First-principles data

Crystal & Space group & Theory & Result \\
\hline
TiCa$_{2}$O$_{4}$ & Pnma, #62 & DFT (r2SCAN) & shear modulus 45.1 GPa; Young's modulus 116 GPa; Poisson ratio 0.29; density 3.08 g/cm³; hydrostatic bulk modulus 88.4 GPa; universal anisotropy index 0.21 \\
ordered Zr$_{3}$In$_{0.75}$Al$_{0.25}$ & P4/mmm, #123 & DFT (r2SCAN) & shear modulus 56.0 GPa; Young's modulus 142 GPa; Poisson ratio 0.27; density 6.94 g/cm³; hydrostatic bulk modulus 100 GPa; universal anisotropy index 0.74 \\
Pt$_{9}$CrSb$_{2}$ & P4/mmm, #123 & DFT (r2SCAN) & shear modulus 53.3 GPa; Young's modulus 147 GPa; Poisson ratio 0.38; density 17.7 g/cm³; hydrostatic bulk modulus 209 GPa; universal anisotropy index 0.35 \\
CoLa$_{4}$LiO$_{8}$ & Cmmm, #65 & r²SCAN+U & shear modulus 80.2 GPa; Young's modulus 203 GPa; Poisson ratio 0.27; density 6.82 g/cm³; hydrostatic bulk modulus 143 GPa; universal anisotropy index 0.11 \\
Li3CaY12O12N4 & Im-3m & DFT (r2SCAN) & shear modulus 103 GPa; Young's modulus 253 GPa \\
Nb$_{4}$Sc$_{4}$Ba$_{7}$RbO$_{24}$ & P$\bar{4}$3m, #215 & DFT-PBEsol & shear modulus 93 GPa; Young's modulus 232 GPa \\
Co$_{2}$CrTi & P4/mmm, #123 & DFT (r2SCAN) & shear modulus 106 GPa; Young's modulus 266 GPa; Poisson ratio 0.26; density 7.28 g/cm³; hydrostatic bulk modulus 182 GPa; universal anisotropy index 0.23 \\
PdAg$_{6}$F$_{12}$ & R$\bar{3}$, #148 & DFT (r2SCAN) & shear modulus 11.9 GPa; Young's modulus 33.7 GPa; Poisson ratio 0.41; density 5.85 g/cm³; hydrostatic bulk modulus 65.1 GPa; universal anisotropy index 0.29 \\
TaNb14Ru & P4/mmm & DFT (r2SCAN) & shear modulus 35.2 GPa; Young's modulus 99.2 GPa; Poisson ratio 0.41; density 9.30 g/cm³; hydrostatic bulk modulus 185 GPa; universal anisotropy index 1.6 \\
Al$_{2}$AuLa$_{8}$ & C2/m, #12 & DFT (r2SCAN) & shear modulus 14.7 GPa; Young's modulus 39.1 GPa; Poisson ratio 0.33; density 6.49 g/cm³; hydrostatic bulk modulus 36.6 GPa; universal anisotropy index 0.97 \\
NbTi$_{8}$ & P6/mmm, #191 & DFT-PBEsol & shear modulus 44 GPa; Young's modulus 118 GPa \\
AlRu$_{3}$Y$_{2}$ & R$\bar{3}$m, #166 & DFT (r2SCAN) & shear modulus 43.3 GPa; Young's modulus 118 GPa; Poisson ratio 0.36; density 7.81 g/cm³; hydrostatic bulk modulus 141 GPa; universal anisotropy index 0.67 \\